First-principles data

At the PBEsol level, GdGa3O6 (C2/m) (remark: doubtful: the cell and its end members may not have kept one structure) shows an energy of mixing from Ga2O3 and Gd2O3 in the C2/m structure of 74.31 meV/atom.